We ran diffusion Monte Carlo on cohesion (with LDA's fixed nodes, against r2SCAN) on åkermanite (Ca$_2$MgSi$_2$O$_7$) and found that its ΔE$_{coh}$ (DMC − DFT) is -0.02 eV/atom.